Calculated properties

Formula, Symmetry, Theory, Result
tantalum pentoxide, "Cmmm, no. 65", LDA, volume of the unit cell 190.5 Å³; number of atoms in the cell 14; volume per atom 13.60 Å³
delta′-dititanium nitride, -, OFR2, cell volume V 149.5 Å³; number of formula units Z 4; volume per atom 12.46 Å³
SrRuCuZn, "R3m, no. 160", PBEsol, volume of the unit cell (hexagonal axes) 247.9 Å³; number of atoms in the cell 12
MgCdZnHgTe4, "Pmm2, no. 25", AM05, cell volume 263.1 Å³; number of formula units Z 1; volume per atom 32.88 Å³
Ti2ZnGe3, Amm2, r²SCAN, volume of the unit cell (Z = 2) 188.1 Å³
TiNbC2, "R-3m, no. 166", r²SCAN, volume of the conventional unit cell (hexagonal axes) 257.3 Å³; number of atoms in the cell 24
SrCaNI, "P63mc, no. 186", PBEsol, unit cell volume (Z = 2) 192.4 Å³
NiCu2Zn, "P4/mmm, no. 123", LDA, cell volume 43.98 Å³; number of atoms in the cell 4
ZnHg3Ge2Te8, "C2, no. 5", PET-OMAD-S (machine-learned potential), volume of the conventional unit cell 868.3 Å³; number of formula units Z 2; volume per atom 31.01 Å³
CsIn2GaTh3Te3, Immm, r2SCAN+rVV10, unit-cell volume (40 atoms) 1372 Å³; volume per atom 34.31 Å³
AgCrF6, "R-3, no. 148", r2SCAN+U, "volume of the unit cell (hexagonal axes, 24 atoms) 297.6 Å³"
Ba2ZnV2O8, "P21/c, no. 14", PBE+U, unit cell volume (52 atoms) 820.0 Å³